{"formula": "V3NiRu2", "sg": "Cmmm, #65", "xc": "r2SCAN", "field gradient Vzz (Ni) [×10²¹ V/m²]": 3.65, "field gradient's asymmetry (Ni)": 0.10, "quadrupole coupling size (Ni) [MHz]": 14.3, "highest NQR line (Ni) [MHz]": 7.16}
{"formula": "Ca2NiSi2", "sg": "C2/m", "xc": "r2SCAN", "field gradient Vzz (Ni) [×10²¹ V/m²]": 1.28, "field gradient's asymmetry (Ni)": 0.06, "quadrupole coupling size (Ni) [MHz]": 5.01, "highest NQR line (Ni) [MHz]": 2.51}
{"formula": "C12H17BO4S", "sg": "P-1", "xc": "r²SCAN+rVV10", "field gradient Vzz (B) [×10²¹ V/m²]": 2.70, "field gradient's asymmetry (B)": 0.47, "quadrupole coupling size (B) [MHz]": 2.65, "highest NQR line (B) [MHz]": 1.37, "field gradient Vzz (S) [×10²¹ V/m²]": 16.7, "field gradient's asymmetry (S)": 0.67}
{"formula": "YAgAl3", "sg": "I-4m2, #119", "xc": "r2SCAN", "field gradient Vzz (Y) [×10²¹ V/m²]": 4.07, "field gradient's asymmetry (Y)": 0.00, "field gradient Vzz (Ag) [×10²¹ V/m²]": -3.92, "field gradient's asymmetry (Ag)": 0.00}
{"formula": "Sr2Pd6SiSb", "sg": "C2/m", "xc": "r2SCAN", "field gradient Vzz (Sb) [×10²¹ V/m²]": 9.75, "field gradient's asymmetry (Sb)": 0.32, "quadrupole coupling size (Sb) [MHz]": 128, "highest NQR line (Sb) [MHz]": 37.7}
{"formula": "Ba2Pd3Ag", "sg": "R-3m, #166", "xc": "r2SCAN", "field gradient Vzz (Ba) [×10²¹ V/m²]": 0.09, "field gradient's asymmetry (Ba)": 0.00, "quadrupole coupling size (Ba) [MHz]": 0.537, "highest NQR line (Ba) [MHz]": 0.268, "field gradient Vzz (Pd) [×10²¹ V/m²]": -12.2, "field gradient's asymmetry (Pd)": 0.35}
{"formula": "LaIn(PO4)2", "sg": "P-3, #147", "xc": "r2SCAN", "field gradient Vzz (La) [×10²¹ V/m²]": -12.3, "field gradient's asymmetry (La)": 0.00, "quadrupole coupling size (La) [MHz]": 61.5, "highest NQR line (La) [MHz]": 13.2, "field gradient Vzz (In) [×10²¹ V/m²]": -7.84, "field gradient's asymmetry (In)": 0.00}
{"formula": "CrBr3", "sg": "R-3, #148", "xc": "r²SCAN+U+rVV10", "field gradient Vzz (Cr) [×10²¹ V/m²]": 0.196, "field gradient's asymmetry (Cr)": 0.00, "quadrupole coupling size (Cr) [MHz]": 0.710, "highest NQR line (Cr) [MHz]": 0.355, "field gradient Vzz (Br) [×10²¹ V/m²]": -28.4, "field gradient's asymmetry (Br)": 0.27}
{"formula": "LiFeSi2O6 pyroxene", "sg": "C2/c, #15", "xc": "r²SCAN+U", "field gradient Vzz (Li) [×10²¹ V/m²]": -0.095, "field gradient's asymmetry (Li)": 0.06, "quadrupole coupling size (Li) [MHz]": 0.092, "highest NQR line (Li) [MHz]": 0.046, "field gradient Vzz (Fe) [×10²¹ V/m²]": -1.38, "field gradient's asymmetry (Fe)": 0.00}
{"formula": "La2CuAu3Zn4", "sg": "P-4m2, #115", "xc": "r2SCAN", "field gradient Vzz (La) [×10²¹ V/m²]": 3.64, "field gradient's asymmetry (La)": 0.13, "quadrupole coupling size (La) [MHz]": 18.1, "highest NQR line (La) [MHz]": 3.88, "field gradient Vzz (Cu) [×10²¹ V/m²]": 1.76, "field gradient's asymmetry (Cu)": 0.00}
{"formula": "AcAmB12", "sg": "P4/mmm, #123", "xc": "r2SCAN", "field gradient Vzz (Ac) [×10²¹ V/m²]": -0.88, "field gradient's asymmetry (Ac)": 0.18}
{"formula": "K3Tl4InI8", "sg": "R-3m", "xc": "r²SCAN+rVV10", "field gradient Vzz (K) [×10²¹ V/m²]": 0.034, "field gradient's asymmetry (K)": 0.59, "quadrupole coupling size (K) [MHz]": 0.049, "highest NQR line (K) [MHz]": 0.026, "field gradient Vzz (In) [×10²¹ V/m²]": -0.067, "field gradient's asymmetry (In)": 0.00}
{"formula": "ordered Cs0.5Rb0.5FeI4", "sg": "C2/m, #12", "xc": "r²SCAN+U+rVV10", "field gradient Vzz (Cs) [×10²¹ V/m²]": -5.80, "field gradient's asymmetry (Cs)": 0.00, "quadrupole coupling size (Cs) [MHz]": 0.481, "highest NQR line (Cs) [MHz]": 0.103, "field gradient Vzz (Rb) [×10²¹ V/m²]": 3.53, "field gradient's asymmetry (Rb)": 0.79}
{"formula": "TiH2Cl3", "sg": "P6_3/mmc, #194", "xc": "r²SCAN+U+rVV10", "field gradient Vzz (Ti) [×10²¹ V/m²]": -9.81, "field gradient's asymmetry (Ti)": 0.00, "quadrupole coupling size (Ti) [MHz]": 58.6, "highest NQR line (Ti) [MHz]": 12.6, "field gradient Vzz (H) [×10²¹ V/m²]": 3.25, "field gradient's asymmetry (H)": 0.00}
{"formula": "Ti3SeBr4Cl3", "sg": "P3, #143", "xc": "r²SCAN+U+rVV10", "field gradient Vzz (Ti) [×10²¹ V/m²]": 6.92, "field gradient's asymmetry (Ti)": 0.35, "quadrupole coupling size (Ti) [MHz]": 41.3, "highest NQR line (Ti) [MHz]": 8.75, "field gradient Vzz (Se) [×10²¹ V/m²]": -1.09, "field gradient's asymmetry (Se)": 0.00}
{"formula": "KNd2NbO6", "sg": "C2/m", "xc": "r2SCAN", "field gradient Vzz (K) [×10²¹ V/m²]": 2.27, "field gradient's asymmetry (K)": 0.59, "quadrupole coupling size (K) [MHz]": 3.30, "highest NQR line (K) [MHz]": 1.74, "field gradient Vzz (Nb) [×10²¹ V/m²]": 8.94, "field gradient's asymmetry (Nb)": 0.05}
{"formula": "HfSnBi", "sg": "P4/nmm, #129", "xc": "r²SCAN+rVV10", "field gradient Vzz (Bi) [×10²¹ V/m²]": 16.2, "field gradient's asymmetry (Bi)": 0.00, "quadrupole coupling size (Bi) [MHz]": 165, "highest NQR line (Bi) [MHz]": 27.6}
{"formula": "TiPd3In", "sg": "C2/m, #12", "xc": "r2SCAN", "field gradient Vzz (Ti) [×10²¹ V/m²]": 0.76, "field gradient's asymmetry (Ti)": 0.54, "quadrupole coupling size (Ti) [MHz]": 4.53, "highest NQR line (Ti) [MHz]": 0.941, "field gradient Vzz (In) [×10²¹ V/m²]": -4.19, "field gradient's asymmetry (In)": 0.64}
{"formula": "Sr3TiNb4O15", "sg": "Pc", "xc": "r2SCAN", "field gradient Vzz (Ti) [×10²¹ V/m²]": 3.64, "field gradient's asymmetry (Ti)": 0.34, "quadrupole coupling size (Ti) [MHz]": 21.8, "highest NQR line (Ti) [MHz]": 4.61}
{"formula": "ZrTiZn17", "sg": "R3m", "xc": "r2SCAN", "field gradient Vzz (Zr) [×10²¹ V/m²]": 1.94, "field gradient's asymmetry (Zr)": 0.00, "quadrupole coupling size (Zr) [MHz]": 8.27, "highest NQR line (Zr) [MHz]": 2.48, "field gradient Vzz (Ti) [×10²¹ V/m²]": 1.33, "field gradient's asymmetry (Ti)": 0.00}
{"formula": "Cs2Fe(CO3)2", "sg": "C2/m, #12", "xc": "r²SCAN+U", "field gradient Vzz (Cs) [×10²¹ V/m²]": 6.95, "field gradient's asymmetry (Cs)": 0.23, "quadrupole coupling size (Cs) [MHz]": 0.576, "highest NQR line (Cs) [MHz]": 0.123, "field gradient Vzz (Fe) [×10²¹ V/m²]": -15.4, "field gradient's asymmetry (Fe)": 0.86}
{"formula": "Ca4In2Ga", "sg": "R-3m, #166", "xc": "r2SCAN", "field gradient Vzz (In) [×10²¹ V/m²]": -0.54, "field gradient's asymmetry (In)": 0.00, "quadrupole coupling size (In) [MHz]": 10.1, "highest NQR line (In) [MHz]": 1.68, "field gradient Vzz (Ga) [×10²¹ V/m²]": 0.61, "field gradient's asymmetry (Ga)": 0.00}
{"formula": "Tl2Zn(SeO4)2·6H2O", "sg": "P2_1/c, #14", "xc": "r2SCAN", "field gradient Vzz (Tl) [×10²¹ V/m²]": -3.49, "field gradient's asymmetry (Tl)": 0.76, "field gradient Vzz (Zn) [×10²¹ V/m²]": -3.08, "field gradient's asymmetry (Zn)": 0.36, "quadrupole coupling size (Zn) [MHz]": 9.10, "highest NQR line (Zn) [MHz]": 2.66}
{"formula": "Ga2(SO4)(TeO3)(OH)2", "sg": "P2_1/m, #11", "xc": "r²SCAN+rVV10", "field gradient Vzz (Ga) [×10²¹ V/m²]": 1.45, "field gradient's asymmetry (Ga)": 0.48, "quadrupole coupling size (Ga) [MHz]": 5.98, "highest NQR line (Ga) [MHz]": 3.10, "field gradient Vzz (H) [×10²¹ V/m²]": 4.05, "field gradient's asymmetry (H)": 0.03}